Simulation summary

DFT-r2SCAN run on CaSc4Zn5 (No. 123) finished: 400–700 nm absorption cross section per volume of a sphere in water in the small-particle limit = 19 μm²/μm³, 700–1350 nm absorption cross section per volume of a sphere in water in the small-particle limit = 8.1 μm²/μm³
r²SCAN+rVV10 run on AuBiSb (No. 198) finished: real part of the dielectric constant at a wavelength of 633 nm = -11, ε_2 at 633 nm = 32
DFT-r2SCAN run on CrNa3S6Zr2 (No. 12) finished: n(Cr 3d) per atom summed over filled states = 4.7, barycentre of the filled part of the Cr 3d band referenced to the Fermi energy = -2.64 eV, n(Zr 4d) per atom summed over filled states = 2.7, n(S 3p) per atom summed over filled states = 4.9, barycentre of the filled part of the S 3p band referenced to the Fermi energy = -4.35 eV
B1WC run on As4Be4GeP2Sb2Si3 (No. 1) (remark: doubtful: it includes the strain energy of another functional's geometry) finished: E_mix (ref. Be2Ge2PSbAs2 and Be2Si2PSbAs2, both P1) = -1.962 meV/atom